Calculated properties

compound	symmetry	system	theory	grain-interior phonon thermal conductivity parallel to a at 100 nm grain size [W/mK]	κL along b in a single 100 nm grain [W/mK]	κL along c in a single 100 nm grain [W/mK]
MgInAlF6	P312, trigonal	for T = 300 K	r²SCAN	1.8	1.8	0.42